{"formula": "Sr-Ru-Sn compound Sr3Ru4Sn4", "sg": "I-43m, no. 217", "xc": "r2SCAN", "energy above the ground-state hull [meV/atom]": 83, "cohesive energy (E_coh) [eV atom⁻¹]": 4.34, "density of states at the Fermi level [per eV per atom]": 0.67, "unrenormalised electronic heat capacity coefficient [mJ/(mol K²)]": 17.5, "D_calc [g/cm³]": 7.09, "formation energy per atom including spin-orbit coupling [eV atom⁻¹]": -0.376}
{"formula": "Ba3Cu2Zn2P4 (barium copper zinc phosphide)", "sg": "P-3m1, no. 164", "xc": "r2SCAN", "energy above the ground-state hull [meV/atom]": 20, "cohesive energy (E_coh) [eV atom⁻¹]": 3.61, "density of states at the Fermi level [per eV per atom]": 0.06, "unrenormalised electronic heat capacity coefficient [mJ/(mol K²)]": 1.6, "D_calc [g/cm³]": 5.26}
{"formula": "Ca2IrAgN (calcium iridium silver nitride)", "sg": "P4/mmm, no. 123", "xc": "r2SCAN", "energy above the ground-state hull [meV/atom]": 5, "cohesive energy (E_coh) [eV atom⁻¹]": 4.43, "density of states at the Fermi level [per eV per atom]": 0.37, "unrenormalised electronic heat capacity coefficient [mJ/(mol K²)]": 4.35, "D_calc [g/cm³]": 6.81, "formation energy per atom including spin-orbit coupling [eV atom⁻¹]": -0.637}
{"formula": "Ti3GeN2", "sg": "P6_3/mmc, no. 194", "xc": "r2SCAN", "energy above the ground-state hull [meV/atom]": 22, "cohesive energy (E_coh) [eV atom⁻¹]": 6.09, "density of states at the Fermi level [per eV per atom]": 0.42, "unrenormalised electronic heat capacity coefficient [mJ/(mol K²)]": 6.00, "D_calc [g/cm³]": 5.83}
{"formula": "Th8Al4H11", "sg": "P-42m", "xc": "r2SCAN", "energy above the ground-state hull [meV/atom]": 43, "cohesive energy (E_coh) [eV atom⁻¹]": 4.30, "density of states at the Fermi level [per eV per atom]": 0.27, "unrenormalised electronic heat capacity coefficient [mJ/(mol K²)]": 14.3, "D_calc [g/cm³]": 8.73, "formation energy per atom including spin-orbit coupling [eV atom⁻¹]": -0.501}
{"formula": "ZrNiRu2B", "sg": "P4/mmm", "xc": "r2SCAN", "energy above the ground-state hull [meV/atom]": 25, "cohesive energy (E_coh) [eV atom⁻¹]": 6.33, "density of states at the Fermi level [per eV per atom]": 0.25, "unrenormalised electronic heat capacity coefficient [mJ/(mol K²)]": 2.90, "D_calc [g/cm³]": 9.16}
{"formula": "Sc-Ni-Sn compound ScNiSn3", "sg": "Cmmm, no. 65", "xc": "r2SCAN", "energy above the ground-state hull [meV/atom]": 115, "cohesive energy (E_coh) [eV atom⁻¹]": 3.97, "density of states at the Fermi level [per eV per atom]": 0.32, "unrenormalised electronic heat capacity coefficient [mJ/(mol K²)]": 3.75, "D_calc [g/cm³]": 6.88, "formation energy per atom including spin-orbit coupling [eV atom⁻¹]": -0.273}
{"formula": "CaZn11Ge (calcium zinc germanide)", "sg": "C2/m, no. 12", "xc": "r2SCAN", "energy above the ground-state hull [meV/atom]": 102, "cohesive energy (E_coh) [eV atom⁻¹]": 1.80, "density of states at the Fermi level [per eV per atom]": 0.24, "unrenormalised electronic heat capacity coefficient [mJ/(mol K²)]": 7.3, "D_calc [g/cm³]": 6.73}
{"formula": "Sr-In-Al compound Sr4In3Al", "sg": "Pmm2, no. 25", "xc": "r2SCAN", "energy above the ground-state hull [meV/atom]": 29, "cohesive energy (E_coh) [eV atom⁻¹]": 2.71, "density of states at the Fermi level [per eV per atom]": 0.52, "unrenormalised electronic heat capacity coefficient [mJ/(mol K²)]": 9.76, "D_calc [g/cm³]": 4.30}
{"formula": "La2Pt3InSn4", "sg": "P-4m2", "xc": "r2SCAN", "energy above the ground-state hull [meV/atom]": 61, "cohesive energy (E_coh) [eV atom⁻¹]": 4.90, "density of states at the Fermi level [per eV per atom]": 0.34, "unrenormalised electronic heat capacity coefficient [mJ/(mol K²)]": 7.9, "D_calc [g/cm³]": 10.25, "formation energy per atom including spin-orbit coupling [eV atom⁻¹]": -0.848}
{"formula": "Sc4Pt2Sn", "sg": "P63/mmc", "xc": "r2SCAN", "energy above the ground-state hull [meV/atom]": 83, "cohesive energy (E_coh) [eV atom⁻¹]": 5.37, "density of states at the Fermi level [per eV per atom]": 0.39, "unrenormalised electronic heat capacity coefficient [mJ/(mol K²)]": 6.51, "D_calc [g/cm³]": 8.07, "formation energy per atom including spin-orbit coupling [eV atom⁻¹]": -0.974}
{"formula": "Mg-Ta-Pd compound MgTaPd6", "sg": "P4/mmm, no. 123", "xc": "r2SCAN", "energy above the ground-state hull [meV/atom]": 0.0, "cohesive energy (E_coh) [eV atom⁻¹]": 4.84, "density of states at the Fermi level [per eV per atom]": 0.30, "unrenormalised electronic heat capacity coefficient [mJ/(mol K²)]": 5.68, "D_calc [g/cm³]": 11.56, "formation energy per atom including spin-orbit coupling [eV atom⁻¹]": -0.555}
{"formula": "Pt-Au-Zn compound PtAu3Zn8", "sg": "Fmmm, no. 69", "xc": "r2SCAN", "energy above the ground-state hull [meV/atom]": 49, "cohesive energy (E_coh) [eV atom⁻¹]": 2.55, "density of states at the Fermi level [per eV per atom]": 0.32, "unrenormalised electronic heat capacity coefficient [mJ/(mol K²)]": 9.1, "D_calc [g/cm³]": 10.52, "formation energy per atom including spin-orbit coupling [eV atom⁻¹]": -0.238}
{"formula": "HfCoAs2", "sg": "P4/nmm", "xc": "r2SCAN", "energy above the ground-state hull [meV/atom]": 89, "cohesive energy (E_coh) [eV atom⁻¹]": 4.82, "density of states at the Fermi level [per eV per atom]": 0.31, "unrenormalised electronic heat capacity coefficient [mJ/(mol K²)]": 2.92, "D_calc [g/cm³]": 10.08, "formation energy per atom including spin-orbit coupling [eV atom⁻¹]": -0.607}
{"formula": "MnB", "sg": "Cmcm", "xc": "r2SCAN", "energy above the ground-state hull [meV/atom]": 11, "cohesive energy (E_coh) [eV atom⁻¹]": 5.17, "density of states at the Fermi level [per eV per atom]": 0.31, "unrenormalised electronic heat capacity coefficient [mJ/(mol K²)]": 1.46, "D_calc [g/cm³]": 6.54, "experiment": "MnB (Pnma): Sommerfeld coefficient 5.48 mJ/(mol K²), density 6.12 g/cm³ (288 K)"}
{"formula": "ScPd2Au6", "sg": "C2/m", "xc": "r2SCAN", "energy above the ground-state hull [meV/atom]": 5, "cohesive energy (E_coh) [eV atom⁻¹]": 4.04, "density of states at the Fermi level [per eV per atom]": 0.29, "unrenormalised electronic heat capacity coefficient [mJ/(mol K²)]": 6.21, "D_calc [g/cm³]": 15.58, "formation energy per atom including spin-orbit coupling [eV atom⁻¹]": -0.404}
{"formula": "NiRhCuAl", "sg": "F-43m", "xc": "r2SCAN", "energy above the ground-state hull [meV/atom]": 97, "cohesive energy (E_coh) [eV atom⁻¹]": 4.88, "density of states at the Fermi level [per eV per atom]": 0.34, "unrenormalised electronic heat capacity coefficient [mJ/(mol K²)]": 3.16, "D_calc [g/cm³]": 8.60}
{"formula": "Fe-Nb-Sn compound Fe2NbSn", "sg": "Fm-3m, no. 225", "xc": "r2SCAN", "energy above the ground-state hull [meV/atom]": 66, "cohesive energy (E_coh) [eV atom⁻¹]": 4.77, "density of states at the Fermi level [per eV per atom]": 0.40, "unrenormalised electronic heat capacity coefficient [mJ/(mol K²)]": 3.80, "D_calc [g/cm³]": 8.99, "formation energy per atom including spin-orbit coupling [eV atom⁻¹]": -0.017}
{"formula": "KEuAg2Te4 (potassium europium silver telluride)", "sg": "P4mm, no. 99", "xc": "r²SCAN+rVV10", "energy above the ground-state hull [meV/atom]": 0.0, "cohesive energy (E_coh) [eV atom⁻¹]": 3.29, "density of states at the Fermi level [per eV per atom]": 0.58, "unrenormalised electronic heat capacity coefficient [mJ/(mol K²)]": 10.88, "D_calc [g/cm³]": 6.61, "formation energy per atom including spin-orbit coupling [eV atom⁻¹]": -0.833}
{"formula": "Ta-Ni-Cu compound TaNi6Cu", "sg": "P-6m2, no. 187", "xc": "r2SCAN", "energy above the ground-state hull [meV/atom]": 70, "cohesive energy (E_coh) [eV atom⁻¹]": 5.07, "density of states at the Fermi level [per eV per atom]": 0.67, "unrenormalised electronic heat capacity coefficient [mJ/(mol K²)]": 12.56, "D_calc [g/cm³]": 10.9, "formation energy per atom including spin-orbit coupling [eV atom⁻¹]": -0.103}
{"formula": "SrGeN", "sg": "P4/nmm, no. 129", "xc": "r2SCAN", "energy above the ground-state hull [meV/atom]": 56, "cohesive energy (E_coh) [eV atom⁻¹]": 4.17, "density of states at the Fermi level [per eV per atom]": 0.20, "unrenormalised electronic heat capacity coefficient [mJ/(mol K²)]": 1.44, "D_calc [g/cm³]": 5.19}
{"formula": "Mg4MnTa3N8", "sg": "R-3m", "xc": "r2SCAN", "energy above the ground-state hull [meV/atom]": 64, "cohesive energy (E_coh) [eV atom⁻¹]": 5.70, "density of states at the Fermi level [per eV per atom]": 0.30, "unrenormalised electronic heat capacity coefficient [mJ/(mol K²)]": 11.4, "D_calc [g/cm³]": 8.06, "formation energy per atom including spin-orbit coupling [eV atom⁻¹]": -1.185}
{"formula": "PtSn5Se4", "sg": "I4/mmm", "xc": "r²SCAN+rVV10", "energy above the ground-state hull [meV/atom]": 107, "cohesive energy (E_coh) [eV atom⁻¹]": 3.82, "density of states at the Fermi level [per eV per atom]": 0.24, "unrenormalised electronic heat capacity coefficient [mJ/(mol K²)]": 5.8, "D_calc [g/cm³]": 7.39, "formation energy per atom including spin-orbit coupling [eV atom⁻¹]": -0.383}
{"formula": "β-ditantalum hydride (Ta2H)", "xc": "r2SCAN", "energy above the ground-state hull [meV/atom]": 0.0, "cohesive energy (E_coh) [eV atom⁻¹]": 6.27, "density of states at the Fermi level [per eV per atom]": 0.48, "unrenormalised electronic heat capacity coefficient [mJ/(mol K²)]": 3.39, "D_calc [g/cm³]": 15.58, "formation energy per atom including spin-orbit coupling [eV atom⁻¹]": -0.194, "experiment": "Ta2H (phase not stated): formation enthalpy -32.6 kJ/mol (single crystal, 298 K)"}